Simulation summary

We ran r2SCAN+rVV10 on monoclinic Bi2SbS4Cl (C2/m) and found that its unit-cell volume is 381.3 Å³ and its number of atoms in the cell is 16. When Sc3ZrCo4 (P4/mmm) is calculated with r2SCAN, the unit-cell volume (Z = 1) is 125.8 Å³. We ran PBEsol on rhombohedral Hf3V2N5 (R-3m) and found that its unit-cell volume (hexagonal axes, Z = 3) is 306.8 Å³ and its volume per atom is 10.23 Å³. We ran PET-OMat-S (machine-learned potential) on orthorhombic MnCoPd2 (Pmmm) and found that its unit-cell volume is 56.21 Å³, its number of atoms in the cell is 4 and its volume per atom is 14.05 Å³. We ran PET-OMat-S (machine-learned potential) on tetragonal Cr6AlSi (P4/mmm) and found that its unit-cell volume is 99.76 Å³ and its number of atoms in the cell is 8. We ran AM05 on rhombohedral Cd5S2Se2Te (R3m) and found that its unit-cell volume (hexagonal axes) is 848.9 Å³, its number of formula units Z is 3 and its volume per atom is 28.30 Å³. When rhombohedral InGeTe (R-3m) is calculated with LDA, the unit-cell volume (hexagonal axes) is 539.6 Å³ and the number of atoms in the cell is 18. When monoclinic Ba2CuAgO3 (Cm) is calculated with MACE-MPA-0+D3(BJ) (machine-learned potential), the unit-cell volume is 310.7 Å³ and the number of atoms in the cell is 14. When tetragonal W2FeB2 (P4/mbm) is calculated with r2SCAN, the unit-cell volume is 105.2 Å³ and the number of formula units Z is 2. We ran Tersoff (force field) on cubic silicon (Ia-3) and found that its unit-cell volume (16 atoms) is 293.3 Å³. When hexagonal HfCuGe (P-6m2) is calculated with PBEsol (remark: doubtful: it relaxed to a cell whose proportions differ from the given one's by over 8%), the unit-cell volume is 46.65 Å³, the number of formula units Z is 1 and the volume per atom is 15.55 Å³. We ran HSE06 on monoclinic ordered Mg0.5Cd0.5Se (Cm) and found that its unit-cell volume (16 atoms) is 442.2 Å³ and its volume per atom is 27.63 Å³. We ran LDA on monoclinic Ag4AuSn (C2) and found that its unit-cell volume is 204.7 Å³, its number of formula units Z is 2 and its volume per atom is 17.06 Å³. We ran r2SCAN on CsCaMnCl6 (C2) and found that its unit-cell volume is 602.9 Å³, its number of formula units Z is 2 and its volume per atom is 33.49 Å³. We ran r2SCAN on tetragonal Tb5Pd2Sb (I4/mcm) and found that its unit-cell volume is 820.8 Å³, its number of formula units Z is 4 and its volume per atom is 25.65 Å³. We ran r2SCAN+rVV10 on rhombohedral GeTeSe4 (R-3m) and found that its unit-cell volume (hexagonal axes, 18 atoms) is 492.1 Å³. When orthorhombic SrSc2S4 (Cmcm) is calculated with r2SCAN, the unit-cell volume is 608.7 Å³ and the number of formula units Z is 4. When rhombohedral ordered Ge0.7Si0.3 (R3m) is calculated with GFN1-xTB (tight binding), the unit-cell volume (hexagonal axes) is 708.6 Å³, the number of atoms in the cell is 30 and the volume per atom is 23.62 Å³. We ran r2SCAN+U on triclinic CaFe2(P2O7)2 (P-1) and found that its unit-cell volume (21 atoms) is 252.0 Å³. When orthorhombic PtCuAl (Imm2) is calculated with optB86b-vdW, the unit-cell volume (6 atoms) is 81.84 Å³ and the volume per atom is 13.64 Å³. We ran PBEsol on NaCaLa4Pt6As6 (R-3) and found that its unit-cell volume (hexagonal axes) is 1169 Å³ and its number of atoms in the cell is 54. When trigonal Ga3B3N5Sb (P3m1) is calculated with rev-vdW-DF2, the unit-cell volume is 151.5 Å³, the number of atoms in the cell is 12 and the volume per atom is 12.62 Å³. When trigonal In6P4AsSb (P3m1) is calculated with r2SCAN, the unit-cell volume (12 atoms) is 332.2 Å³. When rhombohedral Ca2LaBiO6 (R-3) is calculated with r2SCAN, the unit-cell volume (hexagonal axes) is 462.0 Å³ and the number of formula units Z is 3.